DFT results

GeCO4 (I-4); vdW-DF2; cell volume V 140.8 Å³; number of atoms in the cell 12
rhombohedral SrMgBr2 (R-3m, rhombohedral); MACE-MPA-0 (machine-learned potential); cell volume V (hexagonal axes, 12 atoms) 617.8 Å³
monoclinic AgSbTe (C2/m, monoclinic); r2SCAN+rVV10; cell volume V (Z = 4) 319.6 Å³
monoclinic Na2CdGe2S6 (Cc, monoclinic); rev-vdW-DF2; cell volume V (44 atoms) 1061 Å³; volume per atom 24.11 Å³
tetragonal Pb2TiVO6 (I4mm, tetragonal); r2SCAN+U; cell volume V (Z = 2) 269.8 Å³
monoclinic Zr8Ir5RhNi2 (Cm, monoclinic); DFT-r2SCAN; cell volume V 575.1 Å³; number of atoms in the cell 32
AsO2 (Pc); r2SCAN+rVV10; cell volume V (Z = 4) 166.4 Å³
monoclinic Fe5Co2 (C2/m, monoclinic); PET-OMat-S (machine-learned potential); cell volume V 160.3 Å³; number of formula units Z 2; volume per atom 11.45 Å³
tetragonal CoSnPb (P4/mbm, tetragonal); DFT-r2SCAN; cell volume V 233.0 Å³; number of atoms in the cell 12
orthorhombic Ni2FeS3 (Pmmn, orthorhombic); DFT-r2SCAN; cell volume V 209.9 Å³; number of formula units Z 2
tetragonal TiNi5Al4 (P4/mmm, tetragonal); DFT-HSE06; cell volume V 120.9 Å³; number of formula units Z 1
monoclinic KReO4(CO2) (C2, monoclinic); DFT-r2SCAN; cell volume V (18 atoms) 382.0 Å³